{"formula": "Bi3AgTe5", "sg": "C2/m, No. 12", "xc": "r2SCAN+rVV10", "shear modulus of elasticity [GPa]": 15.5, "Young's modulus [GPa]": 40.9, "Poisson's coefficient ν": 0.32, "mass per unit volume [g/cc]": 7.67, "B [GPa]": 36.5, "universal anisotropic index": 1.2}
{"formula": "La2Pt4GaAl", "sg": "P-3m1", "xc": "r2SCAN", "shear modulus of elasticity [GPa]": 37.3, "Young's modulus [GPa]": 101, "Poisson's coefficient ν": 0.35, "mass per unit volume [g/cc]": 11.5, "B [GPa]": 107, "universal anisotropic index": 0.25}
{"formula": "MnCsP", "sg": "P4/nmm, No. 129", "xc": "r2SCAN+rVV10", "shear modulus of elasticity [GPa]": 21.4, "Young's modulus [GPa]": 49.9, "Poisson's coefficient ν": 0.17, "mass per unit volume [g/cc]": 4.60, "B [GPa]": 22.8, "universal anisotropic index": 1.5}
{"formula": "Al6MgO10", "sg": "Cm, No. 8", "xc": "r2SCAN", "shear modulus of elasticity [GPa]": 112, "Young's modulus [GPa]": 286, "Poisson's coefficient ν": 0.27, "mass per unit volume [g/cc]": 3.63, "B [GPa]": 207, "universal anisotropic index": 0.97}
{"formula": "Zr2Fe2GeSiC", "sg": "Cm", "xc": "r2SCAN", "shear modulus of elasticity [GPa]": 94.2, "Young's modulus [GPa]": 237, "Poisson's coefficient ν": 0.26, "mass per unit volume [g/cc]": 6.72, "B [GPa]": 161, "universal anisotropic index": 0.59}
{"formula": "Cr2Ni3Rh4", "sg": "C2/m", "xc": "r2SCAN", "shear modulus of elasticity [GPa]": 112, "Young's modulus [GPa]": 282, "Poisson's coefficient ν": 0.26, "mass per unit volume [g/cc]": 10.1, "B [GPa]": 199, "universal anisotropic index": 0.64}
{"formula": "ordered SrZn2In0.5Al1.5", "sg": "P-4m2, No. 115", "xc": "r2SCAN", "shear modulus of elasticity [GPa]": 34.5, "Young's modulus [GPa]": 86.2, "Poisson's coefficient ν": 0.25, "mass per unit volume [g/cc]": 4.90, "B [GPa]": 56.9, "universal anisotropic index": 0.18}
{"formula": "Y5PSe5", "sg": "C2/m, No. 12", "xc": "r2SCAN+rVV10", "shear modulus of elasticity [GPa]": 45.2, "Young's modulus [GPa]": 112, "Poisson's coefficient ν": 0.24, "mass per unit volume [g/cc]": 5.19, "B [GPa]": 71.3, "universal anisotropic index": 0.99}
{"formula": "Mg2Ba13", "sg": "P-1, No. 2", "xc": "r2SCAN", "shear modulus of elasticity [GPa]": 5.6, "Young's modulus [GPa]": 13.9, "Poisson's coefficient ν": 0.24, "mass per unit volume [g/cc]": 3.34, "B [GPa]": 8.8, "universal anisotropic index": 0.49}
{"formula": "La4AsTe2Se", "sg": "P2/m, No. 10", "xc": "r2SCAN+rVV10", "shear modulus of elasticity [GPa]": 34.9, "Young's modulus [GPa]": 89.0, "Poisson's coefficient ν": 0.27, "mass per unit volume [g/cc]": 6.41, "B [GPa]": 65.6, "universal anisotropic index": 2.2}
{"formula": "C2H12GaN2O11P3", "sg": "Cc", "xc": "r2SCAN+rVV10", "shear modulus of elasticity [GPa]": 22.1, "Young's modulus [GPa]": 57.3, "Poisson's coefficient ν": 0.30, "mass per unit volume [g/cc]": 2.39, "B [GPa]": 41.9, "universal anisotropic index": 1.2}
{"formula": "WNb3S6", "sg": "P6_322, No. 182", "xc": "r2SCAN", "shear modulus of elasticity [GPa]": 81.9, "Young's modulus [GPa]": 199, "Poisson's coefficient ν": 0.22, "mass per unit volume [g/cc]": 6.12, "B [GPa]": 118, "universal anisotropic index": 0.07}